{"compound": "OsRbCsF6", "space_group": "P312", "method": "r2SCAN", "conventional cell volume [Å³]": 209.4, "number of atoms in the cell": 9}
{"compound": "Al2InAs3", "space_group": "I-4m2", "method": "PBEsol+D3(BJ)", "volume of the unit cell (12 atoms) [Å³]": 286.2}